hybrid DFT (HSE06) predicts that a F dopant on a S site in Nd10S19 [#86] (site 8g at 0.05 0.15 0.56) (remark: 4f levels left out) has a (0/+) level relative to the valence band maximum of 1.17 eV and a (0/+) level's depth below the conduction band minimum of 0.02 eV.